First-principles data

[r2SCAN meta-GGA] gallium aluminum arsenide (Ga2AlAs3) in I-4m2, No. 119, +2.4% biaxial strain in the (001) plane (remark: without LO-TO splitting): highest zone-center phonon frequency = 367 cm-1
[DFT (PBEsol)] intermetallic MoPt3 in Pm-3m, No. 221, +0.75% biaxial strain in the (001) plane: volume = 15.2 Å³/atom
[HSE06 hybrid DFT] intermetallic HfNbAu in P4/nmm, No. 129, (100) facet, 5.1 Å film (remark: doubtful: it includes the strain energy of another functional's geometry): surface energy = 2.15 J/m2
[AM05] Cd2HgSeTe2 in Cmc21, P substituting for Se, 1 in 6 (remark: doubtful: it includes the strain energy of another functional's geometry): substitution energy = 1.29 eV
[r2SCAN meta-GGA] cubic Mg3N2, at 600 K: lattice thermal conductivity = 6.9 W/(m K), isotopically pure lattice thermal conductivity = 7.0 W/(m K), lattice thermal conductivity in 100 nm grains = 5.3 W/(m K), lattice thermal diffusivity = 2.2 mm²/s, isochoric heat capacity = 3.12 MJ/(m³ K), heat capacity weighted anharmonic linewidth percent of frequency = 2.5
[r2SCAN+rVV10 with HSE06 band edges] Ti2O(0001)/InAs(111)A stack (remark: this method failed a lab check: a barrier's change between two metals on one substrate): electron barrier = 0.0353 eV, hole barrier = 0.255 eV
[r2SCAN meta-GGA] SrPd6Ag6 in Immm: interband ε2 (0.5 eV) = 84, interband ε2 (0.75 eV) = 48, interband ε2 (1 eV) = 31, interband ε2 (1.25 eV) = 19, interband ε2 (1.5 eV) = 15, interband ε2 (2 eV) = 13
[r2SCAN+rVV10] C18H18N4O10S2 in P-1, No. 2: hole mass (along [110]) = 2.5 m_e, hole mass (at 22° from a) = 20 m_e
[r2SCAN+rVV10 with HSE06 band edges] Nd2O2Se(01-11)/Ca2Sn(001) (remark: 4f levels left out): valence offset (film less substrate) = -2.22 eV, conduction offset (film less substrate) = 0.383 eV
[r2SCAN meta-GGA] FePtAu2 in P4mm: resistivity times mean free path along worst axis = 13.6 ×10⁻¹⁶ Ω m², spin polarisation of current = 48 %
[r2SCANh] rock-salt ClNa in Fm-3m, No. 225: calculated least direct gap = 6.68 eV; vs experiment: band gap 8.5 eV (ClNa structure, approximate value)
[r2SCAN meta-GGA] barium lutetium oxide (Ba4Lu6O13) in Iba2, No. 45: elastic constant (C44) = 50.6 GPa, elastic constant (C55) = 54.5 GPa, elastic constant (C66) = 56.4 GPa